Simulation summary

Compound  Symmetry  Method  Remark  Result
CdHgV2O7  C2  GGA-PBEsol  -  unit cell volume 314.2 Å³; number of atoms in the cell 22
TiTa2C2  Immm  optB88-vdW  -  unit cell volume (Z = 2) 128.3 Å³
InAgAuCa  No. 216  SG4  -  unit-cell volume (Z = 4) 330.3 Å³
elpasolite cesium sodium yttrium chloride  -  vdW-DF2  -  unit-cell volume (40 atoms) 1291 Å³
Sc4La3BiO12  P1  r²SCAN  -  unit cell volume 269.0 Å³; number of formula units Z 1; volume per atom 13.45 Å³
MgCd3Ge8  R-3m  DFT-LDA  -  cell volume (hexagonal axes) 764.1 Å³; number of atoms in the cell 36; volume per atom 21.23 Å³
NiAlNa2O4  No. 10  MACE-MPA-0+D3(BJ) (machine-learned potential)  not the ground state  unit-cell volume (Z = 1) 77.62 Å³
In2GaAs3  Imm2  PBEsol+D3  -  volume of the conventional unit cell 315.6 Å³; number of atoms in the cell 12
BaBiO4B  No. 62  HSE  -  cell volume 438.8 Å³; number of formula units Z 4
Ta2NaRb3Cs2O8  No. 146  PBE0  -  volume of the unit cell (hexagonal axes) 3420 Å³; number of formula units Z 9; volume per atom 23.75 Å³
Rh5La2B4  No. 69  GGA-PBE  -  unit cell volume 633.6 Å³; number of atoms in the cell 44
arsenopyrite-type iridium pernitride  -  HSE  -  volume of the conventional unit cell (Z = 4) 108.8 Å³
InSc2N3  No. 15  PET-OMat-S+D3(BJ) (machine-learned potential)  -  volume of the conventional unit cell 281.2 Å³; number of atoms in the cell 24; volume per atom 11.72 Å³
BeZnSi2As4  I-4  r²SCAN  -  unit-cell volume (Z = 2) 322.7 Å³
Sn2Ca  No. 164  optPBE-vdW  -  unit cell volume 93.07 Å³; number of formula units Z 1
AlPt4  No. 87  r²SCAN  -  unit cell volume (Z = 2) 150.0 Å³